| Formula | Space group | System | Functional | Remark | Result |
|---|---|---|---|---|---|
| B6Si | R-3m | - | DFT-r2SCAN | - | near-Fermi-level density of states (DOS, window half-width ≈ 0.4 eV) 0.098 states/eV per atom; highest phonon frequency at q = 0 for the cell used in the calculation 984.6 1/cm |
| Zr7P4 | P-1 | Se_P defect (site 4 of 4), 1 in 16 | r2SCAN+D3(BJ) | - | near-Fermi-level density of states (DOS, window half-width ≈ 0.4 eV) 0.595 states/eV per atom |
| AgCuAu2Sn2 | Cmme | - | HSEsol | - | near-Fermi-level density of states (DOS, window half-width ≈ 0.4 eV) 0.273 states/eV per atom |
| TiCrC2 | P63/mmc | N substituting for C, 1 in 16 | DFT-PBEsol | - | near-Fermi-level density of states (DOS, window half-width ≈ 0.4 eV) 0.266 states/eV per atom |
| La4AgPdSn8 | Cm | - | BEEF-vdW | - | near-Fermi-level density of states (DOS, window half-width ≈ 0.4 eV) 0.430 states/eV per atom |
| LaIrRhSb2 | P4/nmm | - | HISS | - | near-Fermi-level density of states (DOS, window half-width ≈ 0.4 eV) 0.475 states/eV per atom |
| In2AlGaN3As | Pm | - | DFT (LDA) | - | near-Fermi-level density of states (DOS, window half-width ≈ 0.4 eV) 0.129 states/eV per atom |
| La2Rh3Co2B4 | Fmmm | V_La^{×} defect, 33-atom cell | MVS | - | near-Fermi-level density of states (DOS, window half-width ≈ 0.4 eV) 0.312 states/eV per atom |
| Ag2SnAsSe4 | P1 | - | DFT-HSE06 | - | near-Fermi-level density of states (DOS, window half-width ≈ 0.4 eV) 0.332 states/eV per atom |
| Mo4Au3O12 | Im-3 | +2% biaxial strain in the (001) plane | rSCAN | - | near-Fermi-level density of states (DOS, window half-width ≈ 0.4 eV) 0.289 states/eV per atom |
| Cu3AsS4 | P-43m | Ir substituting for As, 1 in 4 | r2SCAN+SOC | - | near-Fermi-level density of states (DOS, window half-width ≈ 0.4 eV) 0.357 states/eV per atom |
| Hf2CrIn | Cmmm | - | DFT-r2SCAN | - | near-Fermi-level density of states (DOS, window half-width ≈ 0.4 eV) 0.622 states/eV per atom |
| NbTi3O8 | C2/m | In_Ti defect (site 1 of 2), 1 in 12 | DFT-r2SCAN | - | near-Fermi-level density of states (DOS, window half-width ≈ 0.4 eV) 0.442 states/eV per atom |
| PuGa | Cmmm | - | DFT (LDA) | - | near-Fermi-level density of states (DOS, window half-width ≈ 0.4 eV) 2.000 states/eV per atom; spin polarization near the Fermi level 59.71 %; max. atomic spin moment m_s 4.553 Bohr magnetons |
| BaZnSn | Cmcm | - | DFT-HSE06 | - | near-Fermi-level density of states (DOS, window half-width ≈ 0.4 eV) 0.209 states/eV per atom |
| Sc8As3SeS4 | R-3m | P substituting for As, 1 in 6 | DFT-r2SCAN | - | near-Fermi-level density of states (DOS, window half-width ≈ 0.4 eV) 0.414 states/eV per atom |
| Ta8Nb2Pd | C2/m | - | DFT (LDA) | - | near-Fermi-level density of states (DOS, window half-width ≈ 0.4 eV) 0.979 states/eV per atom |
| TiNb5Co4Ni2 | Imm2 | - | TM | doubtful: the cells may be in different spin or electronic states, so their differences needn't come from the stated change | near-Fermi-level density of states (DOS, window half-width ≈ 0.4 eV) 0.981 states/eV per atom |
| SrIr4Zn8 | C2/m | - | DFT-PBEsol | - | near-Fermi-level density of states (DOS, window half-width ≈ 0.4 eV) 0.425 states/eV per atom |
| La3PSe2 | C2/m | P_i^{×} defect, 36-atom cell | BEEF-vdW | - | near-Fermi-level density of states (DOS, window half-width ≈ 0.4 eV) 0.514 states/eV per atom |
| dizirconium silicide | Pnma | +2.4% biaxial strain in the (001) plane, other dimensions held | mBEEF | - | near-Fermi-level density of states (DOS, window half-width ≈ 0.4 eV) 0.897 states/eV per atom |
| Pt5PdSe12 | C2/m | - | HSE06+D3(BJ) | - | near-Fermi-level density of states (DOS, window half-width ≈ 0.4 eV) 0.104 states/eV per atom |
| ordered Ba0.5Sr0.5F | C2/m | - | DFT-PBEsol | - | near-Fermi-level density of states (DOS, window half-width ≈ 0.4 eV) 0.390 states/eV per atom |
| Zr4O | R-3 | O_i^{×} defect, 30-atom cell | HISS | - | near-Fermi-level density of states (DOS, window half-width ≈ 0.4 eV) 0.329 states/eV per atom |